First-principles data

r²SCAN predicts that Y2CuGa (P4/mmm) has an electrons per atom (filled shells, Ga 4p) of 2.5 and a band centre from the Fermi level (filled shells, Ga 4p) of -1.95 eV.

r²SCAN predicts that Y2IrZn (P21/m) has an electrons per atom (filled shells, Y 4d) of 2.2, a band centre from the Fermi level (filled shells, Y 4d) of -2.13 eV, an electrons per atom (filled shells, Ir 5d) of 8.2, a band centre from the Fermi level (filled shells, Ir 5d) of -2.55 eV, an electrons per atom (filled shells, Zn 3d) of 9.9 and a band centre from the Fermi level (filled shells, Zn 3d) of -7.51 eV.

r2SCAN+rVV10 gives C12H24N6O6S4 (P-1) an electrons per atom (filled shells, N 2p) of 4.2, a band centre from the valence band top (filled shells, N 2p) of -5.68 eV, an electrons per atom (filled shells, S 3p) of 2.6 and a band centre from the valence band top (filled shells, S 3p) of -4.44 eV.

r²SCAN gives ZnSnAsP (I212121) an electrons per atom (filled shells, Zn 3d) of 10, a band centre from the valence band top (filled shells, Zn 3d) of -6.96 eV, an electrons per atom (filled shells, Sn 5s) of 1.3, a band centre from the valence band top (filled shells, Sn 5s) of -8.25 eV, an electrons per atom (filled shells, Sn 5p) of 2.2 and an electrons per atom (filled shells, As 4s) of 1.7.

r2SCAN+rVV10 gives ordered In0.8Ga0.2I (I4/m) an electrons per atom (filled shells, In 5s) of 1.9, a band centre from the valence band top (filled shells, In 5s) of -3.45 eV, an electrons per atom (filled shells, In 5p) of 1.0, an electrons per atom (filled shells, Ga 4s) of 2.0, a band centre from the valence band top (filled shells, Ga 4s) of -4.33 eV and an electrons per atom (filled shells, Ga 4p) of 1.1.

r2SCAN+rVV10 gives CaC2O4N4H6 (P21/c) an electrons per atom (filled shells, C 2p) of 1.5, a band centre from the valence band top (filled shells, C 2p) of -5.70 eV, an electrons per atom (filled shells, O 2p) of 4.8, a band centre from the valence band top (filled shells, O 2p) of -2.86 eV, an electrons per atom (filled shells, N 2p) of 3.8 and a band centre from the valence band top (filled shells, N 2p) of -4.77 eV.

r2SCAN+rVV10 predicts that C3H7BaN3O3S3 (P21/c) has an electrons per atom (filled shells, Ba 5p) of 6.0, a band centre from the valence band top (filled shells, Ba 5p) of -11.22 eV, an electrons per atom (filled shells, C 2p) of 2.0, a band centre from the valence band top (filled shells, C 2p) of -6.15 eV, an electrons per atom (filled shells, O 2p) of 5.0 and a band centre from the valence band top (filled shells, O 2p) of -4.87 eV.

r²SCAN predicts that La2Pd3ZnSb4 (P-4m2) has an electrons per atom (filled shells, La 5d) of 2.1, a band centre from the Fermi level (filled shells, La 5d) of -2.72 eV, an electrons per atom (filled shells, La 4f) of 0.2, a band centre from the Fermi level (filled shells, La 4f) of -1.71 eV, an electrons per atom (filled shells, Pd 4d) of 9.4 and a band centre from the Fermi level (filled shells, Pd 4d) of -3.59 eV.

r²SCAN predicts that K2SbO2(PO4) (Pnma) has an electrons per atom (filled shells, K 3p) of 6.0, a band centre from the valence band top (filled shells, K 3p) of -11.20 eV, an electrons per atom (filled shells, Sb 5s) of 0.7, a band centre from the valence band top (filled shells, Sb 5s) of -8.46 eV, an electrons per atom (filled shells, Sb 5p) of 1.1 and a band centre from the valence band top (filled shells, Sb 5p) of -4.99 eV.

r2SCAN+rVV10 predicts that C6H4HgN4S2 (C2/c) has an electrons per atom (filled shells, H 1s) of 0.7, a band centre from the valence band top (filled shells, H 1s) of -6.49 eV, an electrons per atom (filled shells, S 3p) of 4.3 and a band centre from the valence band top (filled shells, S 3p) of -2.58 eV.

r²SCAN gives Y3Ga2Si2 (C2/m) an electrons per atom (filled shells, Si 3p) of 3.0 and a band centre from the Fermi level (filled shells, Si 3p) of -2.76 eV.

r2SCAN+U gives ScMo2O6 (P21) an electrons per atom (filled shells, Sc 3d) of 1.1, a band centre from the valence band top (filled shells, Sc 3d) of -4.16 eV, an electrons per atom (filled shells, Mo 4d) of 3.6, a band centre from the valence band top (filled shells, Mo 4d) of -4.28 eV, an electrons per atom (filled shells, O 2p) of 4.9 and a band centre from the valence band top (filled shells, O 2p) of -3.91 eV.

r²SCAN gives YbRhGe (Pnma) an electrons per atom (filled shells, Ge 4s) of 1.2, a band centre from the Fermi level (filled shells, Ge 4s) of -9.17 eV, an electrons per atom (filled shells, Ge 4p) of 2.7 and a band centre from the Fermi level (filled shells, Ge 4p) of -3.18 eV.

r²SCAN predicts that MgAgIn (P-6m2) has an electrons per atom (filled shells, Ag 4d) of 9.8, a band centre from the Fermi level (filled shells, Ag 4d) of -5.45 eV, an electrons per atom (filled shells, In 5s) of 1.4, a band centre from the Fermi level (filled shells, In 5s) of -5.98 eV, an electrons per atom (filled shells, In 5p) of 3.0 and a band centre from the Fermi level (filled shells, In 5p) of -3.06 eV.

r²SCAN predicts that LaNiZn (C2/m) has an electrons per atom (filled shells, Zn 3d) of 9.9 and a band centre from the Fermi level (filled shells, Zn 3d) of -7.18 eV.

r²SCAN gives ordered Hf0.5Zr0.5Al3 (I4mm) an electrons per atom (filled shells, Hf 5d) of 3.6, a band centre from the Fermi level (filled shells, Hf 5d) of -2.55 eV, an electrons per atom (filled shells, Zr 4d) of 3.6, a band centre from the Fermi level (filled shells, Zr 4d) of -2.39 eV, an electrons per atom (filled shells, Al 3p) of 2.1 and a band centre from the Fermi level (filled shells, Al 3p) of -3.78 eV.

r²SCAN gives Sc8Ni2Al (C2/m) an electrons per atom (filled shells, Sc 3d) of 1.9, a band centre from the Fermi level (filled shells, Sc 3d) of -1.33 eV, an electrons per atom (filled shells, Ni 3d) of 8.8, a band centre from the Fermi level (filled shells, Ni 3d) of -2.40 eV, an electrons per atom (filled shells, Al 3p) of 2.7 and a band centre from the Fermi level (filled shells, Al 3p) of -1.97 eV.

r2SCAN+rVV10 gives BaScBi3 (Pbcm) an electrons per atom (filled shells, Bi 6p) of 3.8 and a band centre from the Fermi level (filled shells, Bi 6p) of -2.04 eV.

r²SCAN gives Ba3Lu2Zn5O11 (F-43m) an electrons per atom (filled shells, Ba 5p) of 5.9, a band centre from the valence band top (filled shells, Ba 5p) of -11.65 eV, an electrons per atom (filled shells, Lu 5d) of 1.3, a band centre from the valence band top (filled shells, Lu 5d) of -2.60 eV, an electrons per atom (filled shells, Lu 4f) of 14 and a band centre from the valence band top (filled shells, Lu 4f) of -1.67 eV.

r²SCAN predicts that Ta4CoRh (P4/mcc) has an electrons per atom (filled shells, Ta 5d) of 4.0, a band centre from the Fermi level (filled shells, Ta 5d) of -2.22 eV, an electrons per atom (filled shells, Co 3d) of 7.8, a band centre from the Fermi level (filled shells, Co 3d) of -2.30 eV, an electrons per atom (filled shells, Rh 4d) of 8.2 and a band centre from the Fermi level (filled shells, Rh 4d) of -3.57 eV.

r²SCAN gives LaCu2AlSi (P4/nmm) an electrons per atom (filled shells, Al 3p) of 2.4, a band centre from the Fermi level (filled shells, Al 3p) of -2.76 eV, an electrons per atom (filled shells, Si 3p) of 3.2 and a band centre from the Fermi level (filled shells, Si 3p) of -2.78 eV.

r²SCAN predicts that Ti3Pd2In3 (P-62m) has an electrons per atom (filled shells, In 5p) of 2.4 and a band centre from the Fermi level (filled shells, In 5p) of -3.06 eV.

r²SCAN predicts that La2AgAl6Si4 (R-3m) has an electrons per atom (filled shells, La 5d) of 2.2, a band centre from the Fermi level (filled shells, La 5d) of -2.76 eV, an electrons per atom (filled shells, La 4f) of 0.2, a band centre from the Fermi level (filled shells, La 4f) of -2.00 eV, an electrons per atom (filled shells, Ag 4d) of 9.6 and a band centre from the Fermi level (filled shells, Ag 4d) of -6.88 eV.

r²SCAN gives Hf2GaAl (P21/m) an electrons per atom (filled shells, Al 3p) of 2.2 and a band centre from the Fermi level (filled shells, Al 3p) of -3.03 eV.